Calculated properties

crystal	space group	functional	hole effective mass mh* at 15° from [010] [m_0]	hole effective mass at 16 degrees from the direction perpendicular to the ab plane [m_0]	valence-band hole effective mass at an angle of 9° to the reciprocal axis a* [m_0]
C₁₀H₁₃NO₃	P1̄, No. 2	r²SCAN+rVV10	4.0	10	23